When a Sc$_2$Se$_3$(001)/BP(110) junction is calculated with r2SCAN+rVV10 with HSE06 band edges, the valence offset (film less substrate) is -0.13 eV and the conduction offset (film less substrate) is -0.83 eV. We ran r2SCAN with spin–orbit coupling on KCaBeCl$_5$ in #15 and found that its valence spin splitting is 0.00 meV, its valence spin splitting coefficient α is 0.00 eV Å, its conduction spin splitting is 0.00 meV and its conduction spin splitting coefficient α is 0.00 eV Å. When dicopper sulfate (Cu$_2$SO$_4$) in #13 is calculated with r2SCAN, the calculated smallest direct gap is 1.224 eV. When Na$_2$CeMgTe$_4$ in #10 is calculated with r2SCAN+rVV10 shifted to the HSE06 gap, the refractive index at long wavelengths is 2.84, the electronic permittivity is 8.06, the refractive index at 589 nm is 2.91, the birefringence at long wavelengths is 0.330, the birefringence at 589 nm is 0.071 and the onset of direct absorption at 1 per μm is 1.44 eV. When Y$_4$SiS$_3$ in #139 is calculated with r2SCAN, the volume is 22.2 Å³/atom. When Y2MnO4(AsO4) in I-4m2 is calculated with r2SCAN+U, the vibrational free energy (50 K) is 72 meV/atom, the vibrational free energy (100 K) is 70 meV/atom, the vibrational free energy (200 K) is 62 meV/atom, the vibrational free energy (298 K) is 45 meV/atom, the vibrational free energy (600 K) is -39 meV/atom and the vibrational free energy (1000 K) is -206 meV/atom. We ran r2SCAN with HSE06 band edges on a Li-for-Cd substitution (LiCd) in Na$_{14}$Cd$_2$O$_9$ in #147 (remark: further charges may be stable) and found that its unpaired electrons (charge 0) is 1 and its unpaired electrons (charge -1) is 0.00. When MgIn$_2$SiN$_4$ in #121 ((001)-plane biaxial strain: +0.8%) is calculated with HSE12, the calculated band gap is 2.82 eV. We ran r2SCAN on CaMg$_{14}$Co in #187 and found that its magnetisation is 0.052 T and its spin polarisation at Fermi level is -5 %. We ran r2SCAN on Sr$_2$CuO$_2$Br in #166 and found that its vibrational free energy (50 K) is 40 meV/atom, its vibrational free energy (100 K) is 36 meV/atom, its vibrational free energy (200 K) is 17 meV/atom, its vibrational free energy (298 K) is -12 meV/atom, its vibrational free energy (600 K) is -141 meV/atom and its vibrational free energy (1000 K) is -371 meV/atom. We ran r2SCAN+rVV10 on amorphous Si$_{0.74}$Mg$_{0.26}$O$_x$N$_y$ (N/(N+O) = 0.16) (remark: a learned potential made the glass) and found that its density is 2.641 g/cm³, its Young's modulus is 98.325 GPa, its mean coordination of the cations is 4.124, its mean bond length is 1.755 Å and its formation energy is -2.626 eV/atom. We ran MACE-MPA-0 (machine-learned potential) on Ca$_2$LaNbO$_6$ in #87 and found that its lowest optical phonon at the zone centre (negative if imaginary) is -192.1 cm⁻¹. When KSc4O2N3 in R-3m is calculated with r2SCAN+rVV10, the energy of formation is -2.59 eV/atom. We ran r2SCAN+U on Sr$_2$NiReO$_6$ in #87 and found that its magnetisation is 0.29 T and its spin polarisation at Fermi level is 100 %. When wolframite-type magnesium wolframate in #13 ((001)-plane biaxial strain: +2%) is calculated with r2SCAN, the lowest optical phonon at the zone centre (negative if imaginary) is 90.33 cm⁻¹. We ran r2SCAN on Hf$_4$WZn$_3$ in #123 and found that its interband ε2 (0.5 eV) is 58, its interband ε2 (0.75 eV) is 35, its interband ε2 (1 eV) is 23, its interband ε2 (1.25 eV) is 26, its interband ε2 (1.5 eV) is 22 and its interband ε2 (2 eV) is 21.